When ferroelectric lithium niobate (No. 161) (temperature: 300, mass of: Nb, mass: 180.9) is calculated with Boltzmann equation in r2SCAN, with Nb's mass set to 180.9, the relative coherence contribution to the lattice thermal conductivity at 300 K (BTE, r2SCAN, one element's mass changed) is 8.66 %, the Γ_4ph/Γ_total of heat-carrying phonons at 300 K (r2SCAN, BTE, mass of one element changed) is 7.5 %, the κ-weighted median phonon MFP at 300 K with mass substitution on one element (Boltzmann transport, r2SCAN meta-GGA) is 16.6 nm, the κL along a at 300 K (BTE, r2SCAN, one element's mass modified) is 4.27 W/(m·K), the phonon thermal conductivity along the b axis at T = 300 K from r²SCAN Boltzmann transport calculations with the mass of one atomic species modified is 4.27 W/(m·K) and the κph ∥ c (300 K, phonon BTE, DFT-r2SCAN, modified mass for one element) is 5.73 W/(m·K).